{"formula": "RhN3H9Cl3", "sg": "P2_1/m, #11", "xc": "r²SCAN+rVV10", "hole mass 23° off [101] [mₑ]": 3.6, "hole mass 13° off [10−1] [mₑ]": 5.0, "b-axis hole effective mass [mₑ]": 7.7}